{"compound": "GaRu₃Nb₂", "space_group": "Cmmm", "method": "DFT-r2SCAN", "4d orbital population per Nb atom (occupied states)": 4.0, "niobium 4d band centre (filled states only, Fermi level at zero) [eV]": -3.76, "4d orbital population per Ru atom (occupied states)": 7.3, "ruthenium 4d band centre (filled states only, Fermi level at zero) [eV]": -3.44, "4s orbital population per Ga atom (occupied states)": 1.0, "gallium 4s band centre (filled states only, Fermi level at zero) [eV]": -8.11}
{"compound": "Ta₂InBiO₈", "space_group": "P1̄", "method": "DFT-r2SCAN", "5p orbital population per In atom (occupied states)": 0.7, "mean energy of the filled indium 5p states measured from the valence band edge [eV]": -3.68, "5d orbital population per Ta atom (occupied states)": 2.3, "mean energy of the filled tantalum 5d states measured from the valence band edge [eV]": -3.95, "2p orbital population per O atom (occupied states)": 4.9, "mean energy of the filled oxygen 2p states measured from the valence band edge [eV]": -2.60}
{"compound": "Ag₂Y₅Si₂", "space_group": "Cmce", "method": "DFT-r2SCAN", "4d orbital population per Y atom (occupied states)": 2.1, "yttrium 4d band centre (filled states only, Fermi level at zero) [eV]": -1.74, "4d orbital population per Ag atom (occupied states)": 9.7, "silver 4d band centre (filled states only, Fermi level at zero) [eV]": -5.16, "3p orbital population per Si atom (occupied states)": 3.2, "silicon 3p band centre (filled states only, Fermi level at zero) [eV]": -2.43}
{"compound": "AuCo₂La₅", "space_group": "I4/mcm", "method": "DFT-r2SCAN", "5d orbital population per Au atom (occupied states)": 9.6, "gold 5d band centre (filled states only, Fermi level at zero) [eV]": -4.77}